Simulation summary

## ZrSn2S5Se (Cm)
DSH results
computed Eg (direct): 1.733 eV

## HgZn3Se4 (Pmn2_1), Cu(Hg) defect
the study of a defect (r2SCAN+rVV10, against HSE06's band edges, with one trapped carrier's self-interaction removed) results
energy of formation of the defect with the Fermi energy at the gap centre, in the growth limit that favours it: 0.27 eV

## CaSc2Au3 (P4/mmm)
DFT (r2SCAN) results
shear modulus G: 32.7 GPa
Young's modulus: 87.4 GPa
Poisson coefficient: 0.34
crystal density: 9.65 g/cm^3
bulk modulus: 88.7 GPa
A^U: 0.28

## Sr2YCrO5 (P4/nmm)
r2SCAN+U results
average volume per atom: 14 A^3/atom

## Cs4IrO5 (I4)
r2SCAN shifted to the HSE06 gap results
n⊥c (λ = 589 nm): 2.18
refractive index n in the crystallographic c direction at λ = 589 nm: 1.91

## SrLaCuGaO5 (Cm)
DFT (r2SCAN) results
square root of the per-axis mean-square displacement (MSD) of Sr at 0 K: 0.039 angstrom
square root of the per-axis mean-square displacement (MSD) of La at 0 K: 0.034 angstrom
square root of the per-axis mean-square displacement (MSD) of Cu at 0 K: 0.039 angstrom
square root of the per-axis mean-square displacement (MSD) of Ga at 0 K: 0.038 angstrom
square root of the per-axis mean-square displacement (MSD) of O at 0 K: 0.061 angstrom

## CdHgZn2Te4 (I-4)
DFT (LDA) results
orientationally averaged effective hole mass (harmonic average): 0.116 m₀

## La2PdCu2 (C2/m)
DFT (r2SCAN) results
DOS at the Fermi level: 0.58 per eV per atom

## C22H20F4I2N4O2 (P-1)
r2SCAN+rVV10 results
avg. Bader charge (C): 0.35 e
avg. Bader charge (H): 0.11 e
avg. Bader charge (O): -1.27 e
avg. Bader charge (N): -1.31 e
avg. Bader charge (I): 0.29 e
avg. Bader charge (F): -0.69 e

## U2Co2Al (P4/mbm)
DFT (r2SCAN) results
ΔEf: -0.1 eV/atom

## Sb2S3 (C2/m), Sb on S's site, site 4i at 0.43 0 0.15, in the growth that favours it most
r2SCAN+rVV10 with HSE06 band edges results
ΔHf (EF = E_VBM + Eg/2): 0.26 eV

## Rb2NiCl6 (Fm-3m)
r2SCAN+U+rVV10 results
Pugh's ratio B/G: 1.82
P-wave velocity VP: 3.24 km/s
transverse sound velocity: 1.82 km/s
mean sound velocity vm: 2.03 km/s
T_Debye: 207 K
minimum lattice thermal conductivity: 0.45 W/m-K

## SmVO4 (I41/amd), at 300 K
DFT (r2SCAN) results
median phonon mean free path for heat conduction: 44 nm
v_median of heat-carrying phonons: 3.4 km/s
median lifetime of the phonons responsible for heat conduction: 12 ps

## CaCd3(CO3)4 (R32)
DFT (r2SCAN) results
average volume per atom: 12 A^3/atom

## Sc5GaS4 (I4/m)
DFT (r2SCAN) results
plasma frequency along the a axis: 3.57 eV
plasma frequency ωp along b: 3.57 eV
unscreened plasma frequency along c: 4.25 eV

## rhombohedral BiFeO3
PBEsol+U results
remark: signs depend on the cell's orientation
piezoelectric coefficient d15: 75.5 pC/N
piezoelectric coefficient d22: 25.4 pC/N
piezoelectric coefficient d31: 3.3 pC/N
piezoelectric coefficient d33: 15.8 pC/N
lab value: piezoelectric coefficient d33 50 pC/N (approximate typical value)